| Compound | Space group | Method | Result |
|---|---|---|---|
| AlGaBaTe4 | P4/nbm, #125 | r²SCAN+rVV10 | percent change in lattice parameter a per 1% change in volume 0.40; Δc/c0 in percent at a ΔV/V0 of 1% 0.20 |
| dimolybdenum carbide (Mo2C) | Pnnm, #58 | r²SCAN | percent change in lattice parameter a per 1% change in volume 0.31; Δb/b (%) per 1% ΔV/V 0.34; Δc/c0 in percent at a ΔV/V0 of 1% 0.35 |
| Sn3TiO8 | Immm, #71 | r²SCAN | percent change in lattice parameter a per 1% change in volume 0.19; Δb/b (%) per 1% ΔV/V 0.40; Δc/c0 in percent at a ΔV/V0 of 1% 0.41 |
| Pr2MgNi2 | P4/mbm | r²SCAN | percent change in lattice parameter a per 1% change in volume 0.36; Δc/c0 in percent at a ΔV/V0 of 1% 0.28 |
| AgRhP2O8 | P-1, #2 | r²SCAN | percent change in lattice parameter a per 1% change in volume 0.21; Δb/b (%) per 1% ΔV/V 0.43; Δc/c0 in percent at a ΔV/V0 of 1% 0.57 |
| BiSbTe3 | R3m | r²SCAN+rVV10 | percent change in lattice parameter a per 1% change in volume 0.16; Δc/c0 in percent at a ΔV/V0 of 1% 0.67 |
| SnMgAsP | I212121, #24 | r²SCAN+rVV10 | percent change in lattice parameter a per 1% change in volume 0.36; Δb/b (%) per 1% ΔV/V 0.31; Δc/c0 in percent at a ΔV/V0 of 1% 0.34 |
| alpha-lead orthovanadate | - | r²SCAN | percent change in lattice parameter a per 1% change in volume 0.22; Δb/b (%) per 1% ΔV/V 0.51; Δc/c0 in percent at a ΔV/V0 of 1% 0.17 |